* C12H9ClN4Pt [C2/c]: r²SCAN+rVV10 mean Bader effective charge Q_B of Pt 0.65 e, mean Bader effective charge Q_B of C 0.20 e, mean Bader effective charge Q_B of N -0.84 e, mean Bader effective charge Q_B of H 0.10 e, mean Bader effective charge Q_B of Cl -0.67 e
* PbZn4Te2Se3 [Cm], on the lattice of PbCd4Te2Se3: GGA-PBEsol average distance from each atom to its closest neighbor 2.630 Å, avg. NN distance at the Zn site (4 neighbors) 2.678 Å